DFT results

formula, symmetry, method, result
F8RaSc2, C2/m, r²SCAN, volume of the unit cell (22 atoms) 279.6 Å³
C2Ge2Si3Sn, Cm, PET-OMAD-S (machine-learned potential), volume of the unit cell (16 atoms) 252.7 Å³
CdSiAsP, I212121, r2SCAN+rVV10, volume of the unit cell (Z = 4) 356.5 Å³
Co2NiSi6, Cmcm, GFN1-xTB (tight binding), volume of the unit cell 503.1 Å³; number of formula units Z 4